Computed values

According to r2SCAN+U, perovskite TiGdO3 (remark: without scattering by spins) has a lattice thermal conductivity along the a axis at 300 K from the Boltzmann transport equation with r2SCAN+U of 6.80 W/m·K, a lattice contribution to the thermal conductivity along b at 300 K (Peierls–Boltzmann equation, r2SCAN with a Hubbard U correction) of 6.32 W/m·K, a κL along c at 300 K (r2SCAN+U, phonon BTE) of 6.44 W/m·K, a r2SCAN+U Boltzmann-transport lattice thermal conductivity κl along the highest-κ direction at 300 K of 6.80 W/m·K and a r2SCAN+U BTE mean phonon thermal conductivity at 300 K neglecting phonon-isotope scattering of 6.58 W/m·K. At the r2SCAN+U level, CuMg30MnO32 in P4/mmm (remark: without scattering by spins) shows a lattice thermal conductivity along the a axis at 300 K from the Boltzmann transport equation with r2SCAN+U of 24.83 W/m·K, a lattice contribution to the thermal conductivity along b at 300 K (Peierls–Boltzmann equation, r2SCAN with a Hubbard U correction) of 24.83 W/m·K, a κL along c at 300 K (r2SCAN+U, phonon BTE) of 27.81 W/m·K, a r2SCAN+U Boltzmann-transport lattice thermal conductivity κl along the highest-κ direction at 300 K of 27.81 W/m·K and a r2SCAN+U BTE mean phonon thermal conductivity at 300 K neglecting phonon-isotope scattering of 26.79 W/m·K. According to r2SCAN+U, triclinic W2ZnCuO8 in P1, #1 (remark: without scattering by spins) has a lattice thermal conductivity along the a axis at 300 K from the Boltzmann transport equation with r2SCAN+U of 3.73 W/m·K, a lattice contribution to the thermal conductivity along b at 300 K (Peierls–Boltzmann equation, r2SCAN with a Hubbard U correction) of 5.87 W/m·K, a κL along c at 300 K (r2SCAN+U, phonon BTE) of 2.84 W/m·K, a r2SCAN+U Boltzmann-transport lattice thermal conductivity κl along the highest-κ direction at 300 K of 6.09 W/m·K and a r2SCAN+U BTE mean phonon thermal conductivity at 300 K neglecting phonon-isotope scattering of 4.21 W/m·K.